Crystal & Space group & Functional & Result \\
\hline
In$_4$Se$_3$S$_2$ & C2/m, monoclinic & r²SCAN+rVV10 & EFG tensor eigenvalue V$_{zz}$ for S -3.40 ×10²¹ V/m²; η$_Q$(S) 0.92; size of the S NMR quadrupolar coupling C$_Q$ 5.71 MHz; frequency of the uppermost S NQR line 3.23 MHz \\
CuYBaO$_3$ & Cmcm, orthorhombic & r2SCAN & EFG tensor eigenvalue V$_{zz}$ for Cu -12.1 ×10²¹ V/m²; η$_Q$(Cu) 0.24; size of the Cu NMR quadrupolar coupling C$_Q$ 64.6 MHz; frequency of the uppermost Cu NQR line 32.6 MHz \\
La2YInO6 & P21/c & r2SCAN & EFG tensor eigenvalue V$_{zz}$ for La -14.8 ×10²¹ V/m²; η$_Q$(La) 0.51; size of the La NMR quadrupolar coupling C$_Q$ 73.7 MHz; frequency of the uppermost La NQR line 15.3 MHz; EFG tensor eigenvalue V$_{zz}$ for Y 2.89 ×10²¹ V/m²; η$_Q$(Y) 0.54 \\
ordered Zr$_{0.5}$Ti$_{0.5}$Fe$_2$ & F$\bar{4}$3m, cubic & r2SCAN & EFG tensor eigenvalue V$_{zz}$ for Zr 0.00 ×10²¹ V/m²; EFG tensor eigenvalue V$_{zz}$ for Ti 0.00 ×10²¹ V/m²; EFG tensor eigenvalue V$_{zz}$ for Fe -6.08 ×10²¹ V/m²; η$_Q$(Fe) 0.00 \\
SnTa$_4$ & C2/m, monoclinic & r2SCAN & EFG tensor eigenvalue V$_{zz}$ for Sn 15.4 ×10²¹ V/m²; η$_Q$(Sn) 0.18 \\
Li2PbThTe4 & P2/m & r²SCAN+rVV10 & EFG tensor eigenvalue V$_{zz}$ for Pb 6.25 ×10²¹ V/m²; η$_Q$(Pb) 0.11; EFG tensor eigenvalue V$_{zz}$ for Th -10.9 ×10²¹ V/m²; η$_Q$(Th) 0.40; size of the Th NMR quadrupolar coupling C$_Q$ 819 MHz; frequency of the uppermost Th NQR line 239 MHz \\
Ir$_2$ZrMg$_2$ & Cmmm, orthorhombic & r2SCAN & EFG tensor eigenvalue V$_{zz}$ for Mg 0.83 ×10²¹ V/m²; η$_Q$(Mg) 0.82; size of the Mg NMR quadrupolar coupling C$_Q$ 3.97 MHz; frequency of the uppermost Mg NQR line 1.08 MHz; EFG tensor eigenvalue V$_{zz}$ for Zr 1.29 ×10²¹ V/m²; η$_Q$(Zr) 0.69 \\
La2RhAu3Al4 & P-4m2 & r2SCAN & EFG tensor eigenvalue V$_{zz}$ for La 4.93 ×10²¹ V/m²; η$_Q$(La) 0.04; size of the La NMR quadrupolar coupling C$_Q$ 24.6 MHz; frequency of the uppermost La NQR line 5.26 MHz; η$_Q$(Rh) 0.00 \\
Y$_2$TeO$_6$ & P2$_1$2$_1$2$_1$, orthorhombic & r2SCAN & EFG tensor eigenvalue V$_{zz}$ for Te -4.12 ×10²¹ V/m²; η$_Q$(Te) 0.58 \\
SnGaMg$_2$ & P4/mmm, tetragonal & r2SCAN & EFG tensor eigenvalue V$_{zz}$ for Mg -0.16 ×10²¹ V/m²; η$_Q$(Mg) 0.66; size of the Mg NMR quadrupolar coupling C$_Q$ 0.785 MHz; frequency of the uppermost Mg NQR line 0.220 MHz; EFG tensor eigenvalue V$_{zz}$ for Ga -3.97 ×10²¹ V/m²; η$_Q$(Ga) 0.00 \\
CrCoFr$_2$S$_4$ & Fddd, orthorhombic & r²SCAN+rVV10 & EFG tensor eigenvalue V$_{zz}$ for Cr 1.94 ×10²¹ V/m²; η$_Q$(Cr) 0.78; size of the Cr NMR quadrupolar coupling C$_Q$ 7.03 MHz; frequency of the uppermost Cr NQR line 3.86 MHz; EFG tensor eigenvalue V$_{zz}$ for S -4.30 ×10²¹ V/m²; η$_Q$(S) 0.26 \\
NaAl(CO$_3$)(OH)$_2$ & Imma, orthorhombic & r2SCAN & EFG tensor eigenvalue V$_{zz}$ for C 2.87 ×10²¹ V/m²; η$_Q$(C) 0.46 \\